NiSn2 [Cmce]
functional: r2SCAN
ΔE_hull: 48 meV per atom
cohesion energy: 3.82 eV atom⁻¹
Fermi-level density of states: 0.39 per eV per atom
Sommerfeld parameter γ from the bare DOS at E_F: 2.76 mJ/(mol K²)
ρ_calc: 8.42 g/cm³
DFT+SOC formation energy: -0.087 eV atom⁻¹

PdSiZr [P-6m2]
functional: PBEsol+DMFT
γ: 2.808 mJ/(mol K²)

Zr2Nb4Al3C3 [C2/c]
functional: r2SCAN
ΔE_hull: 0.0 meV per atom
cohesion energy: 6.58 eV atom⁻¹
Fermi-level density of states: 0.37 per eV per atom
Sommerfeld parameter γ from the bare DOS at E_F: 10.3 mJ/(mol K²)
ρ_calc: 6.07 g/cm³

Ag6CaLa2 [P6/mmm]
functional: r2SCAN
ΔE_hull: 23 meV per atom
cohesion energy: 3.29 eV atom⁻¹
Fermi-level density of states: 0.76 per eV per atom
Sommerfeld parameter γ from the bare DOS at E_F: 16.20 mJ/(mol K²)
ρ_calc: 7.30 g/cm³

Ti4CuInN2 [P-6m2]
functional: r2SCAN
ΔE_hull: 62 meV per atom
cohesion energy: 5.42 eV atom⁻¹
Fermi-level density of states: 0.55 per eV per atom
Sommerfeld parameter γ from the bare DOS at E_F: 10.32 mJ/(mol K²)
ρ_calc: 6.19 g/cm³

AuGa2Sc4Zn [R-3m]
functional: r2SCAN
ΔE_hull: 22 meV per atom
cohesion energy: 3.99 eV atom⁻¹
Fermi-level density of states: 0.59 per eV per atom
Sommerfeld parameter γ from the bare DOS at E_F: 11.04 mJ/(mol K²)
ρ_calc: 6.40 g/cm³
DFT+SOC formation energy: -0.662 eV atom⁻¹

GaNbRu [P-62m]
functional: r2SCAN
ΔE_hull: 96 meV per atom
cohesion energy: 5.63 eV atom⁻¹
Fermi-level density of states: 0.44 per eV per atom
Sommerfeld parameter γ from the bare DOS at E_F: 3.15 mJ/(mol K²)
ρ_calc: 9.45 g/cm³

IrMnTaZn [I-4m2]
functional: r2SCAN
ΔE_hull: 61 meV per atom
cohesion energy: 5.30 eV atom⁻¹
Fermi-level density of states: 0.10 per eV per atom
Sommerfeld parameter γ from the bare DOS at E_F: 0.96 mJ/(mol K²)
ρ_calc: 13.81 g/cm³
DFT+SOC formation energy: -0.357 eV atom⁻¹

LaMg8 [I4/mmm]
functional: r2SCAN
ΔE_hull: 62 meV per atom
cohesion energy: 1.99 eV atom⁻¹
Fermi-level density of states: 0.30 per eV per atom
Sommerfeld parameter γ from the bare DOS at E_F: 6.30 mJ/(mol K²)
ρ_calc: 2.47 g/cm³

CsDySe3Zn [Cmcm]
functional: r²SCAN+rVV10
heat capacity at 50 K and constant volume: 68.4 J/(mol K)
heat capacity at 100 K and constant volume: 114.6 J/(mol K)
heat capacity at 200 K and constant volume: 139.2 J/(mol K)
heat capacity at 298 K and constant volume: 144.6 J/(mol K)
heat capacity at 600 K and constant volume: 148.2 J/(mol K)
heat capacity at 1000 K and constant volume: 149.4 J/(mol K)

CoGaGe [P4/nmm]
functional: PBEsol+DMFT
γ: 6.678 mJ/(mol K²)

La6Mg5Zn [Cmmm]
functional: r2SCAN
ΔE_hull: 11 meV per atom
cohesion energy: 2.95 eV atom⁻¹
Fermi-level density of states: 1.03 per eV per atom
Sommerfeld parameter γ from the bare DOS at E_F: 29.2 mJ/(mol K²)
ρ_calc: 4.62 g/cm³

wolframite-type scandium niobate (ScNbO4)
functional: r2SCAN
lowest zone-centre optic mode frequency (negative when imaginary): 140.3 cm⁻¹
orientation-averaged linear thermal expansion coefficient α_L(300 K): 3.918 10⁻⁶/K
Grüneisen parameter at 300 K: 0.784
C_p at 300 K: 112.26 J/(mol K)
absolute entropy at 298.15 K: 101.34 J/(mol K)

B4BaLa3O12 [R32]
functional: r2SCAN
ΔE_hull: 106 meV per atom
cohesion energy: 6.71 eV atom⁻¹
Fermi-level density of states: 0.54 per eV per atom
Sommerfeld parameter γ from the bare DOS at E_F: 25.6 mJ/(mol K²)
ρ_calc: 4.35 g/cm³

LaCoGa6 [P4/mmm]
functional: r2SCAN
ΔE_hull: 15 meV per atom
cohesion energy: 3.64 eV atom⁻¹
Fermi-level density of states: 0.38 per eV per atom
Sommerfeld parameter γ from the bare DOS at E_F: 7.20 mJ/(mol K²)
ρ_calc: 7.15 g/cm³

PtSSn [Pca21]
functional: r2SCAN
vibrational entropy at 50 K: 8.7 J/(mol K)
vibrational entropy at 100 K: 29.7 J/(mol K)
vibrational entropy at 200 K: 67.5 J/(mol K)
vibrational entropy at 298 K: 93.9 J/(mol K)
vibrational entropy at 600 K: 144.0 J/(mol K)
vibrational entropy at 1000 K: 181.8 J/(mol K)